Calculated properties

compound & space group & method & shortest P nearest-neighbour distance [angstrom] & largest P–ligand distance in the first coordination shell [angstrom] \\
\hline
B4SbAsP2 & Pm & DFT-HSE06 & 1.917 & 2.022 \\